Computed values

Compound	Symmetry	Case	Functional	Calculated bandgap [eV]
orthorhombic intermetallic Sc3Cu(010) surface	Immm	9.5 Å film	vdW-DF2	0.0
trigonal ordered In0.125Ga0.875Se0.75S0.25	P3m1	at 2 GPa	DD-r2SCANH	2.0
monoclinic nickel copper zinc germanide (NiCu10ZnGe4)	P2_1/m	-	HSE06	0.0
hexagonal ordered AlBr1.5I1.5	P-6	at 3 GPa	HSE06+D3(BJ)	3.3